1. AgMn3(BO3)4 in R32: r2SCAN+U cell volume V (hexagonal axes, Z = 3) 576.0 Å³
2. CdZn3O4 in P3m1: PBEsol cell volume V 102.2 Å³, number of formula units Z 1
3. Sn2Pb3S2Se3 in R3m: PBEsol cell volume V (hexagonal axes) 793.9 Å³, number of formula units Z 3
4. ZnBeSe2 in Pmc21: r2SCAN cell volume V 635.8 Å³, number of atoms in the cell 32
5. Fe₂ZnAl₃ in C2: r2SCAN cell volume V (Z = 2) 159.8 Å³, volume per atom 13.32 Å³
6. Mg₂NiTaO₆ in R3: r2SCAN+U cell volume V (hexagonal axes) 619.2 Å³, number of formula units Z 6, volume per atom 10.32 Å³
7. D023 ZrAl₃ in I4/mmm: AM05 cell volume V (Z = 4) 272.3 Å³
8. Ag₂Hg₂SiSe₃S₂ in P2₁: r2SCAN cell volume V (Z = 2) 499.4 Å³
9. Au₆GeSO₈ in I4₁/amd: PBEsol cell volume V 879.3 Å³, number of atoms in the cell 64
10. HgCd3GeTe6 in Cc: HSE06 cell volume V (Z = 4) 1486 Å³, volume per atom 33.78 Å³
11. MgCuH₃F in Amm2: PBEsol cell volume V 118.6 Å³, number of formula units Z 2
12. MnGaAl in P4/nmm: r2SCAN cell volume V 89.34 Å³, number of atoms in the cell 6